Crystal & Space group & Case & Theory & Remark & Result \\
\hline
2H-WSe2 & P63/mmc & La on W's site & HSE06 & further charges may be stable & zero phonon line (electron capture at charge 0) 1.08 eV; relaxation energy (electron capture at charge 0) 0.10 eV; mean phonon energy (electron capture at charge 0) 19 meV; lower bound on the Huang Rhys factor (electron capture at charge 0) 5.5; classical barrier to nonradiative capture (electron capture at charge 0) 2.32 eV; emission peak if radiative (electron capture at charge 0) 0.98 eV \\
Ca5 Ge3 O11 & P-1 & F replacing O (FO), crystallographic site 2i, (x, y, z) = (0.29, 0.99, 0.1) & r2SCAN with HSE06 band edges & - & zero phonon line (hole capture at charge -1) 3.23 eV; relaxation energy (hole capture at charge -1) 1.57 eV; mean phonon energy (hole capture at charge -1) 50 meV; lower bound on the Huang Rhys factor (hole capture at charge -1) 31.4; classical barrier to nonradiative capture (hole capture at charge -1) 0.44 eV; emission peak if radiative (hole capture at charge -1) 1.66 eV \\
fergusonite LuNbO4 & - & Nb-on-Lu antisite defect (NbLu) & r2SCAN with HSE06 band edges & further charges may be stable & zero phonon line (hole capture at charge +1) 3.24 eV; relaxation energy (hole capture at charge +1) 0.82 eV; mean phonon energy (hole capture at charge +1) 74 meV; lower bound on the Huang Rhys factor (hole capture at charge +1) 11.1; classical barrier to nonradiative capture (hole capture at charge +1) 1.78 eV; emission peak if radiative (hole capture at charge +1) 2.42 eV \\
Mg1 Na6 S4 & P63mc & S self-interstitial (S_i) & r2SCAN with HSE06 band edges & - & zero phonon line (hole capture at charge -1) 2.52 eV; relaxation energy (hole capture at charge -1) 1.80 eV \\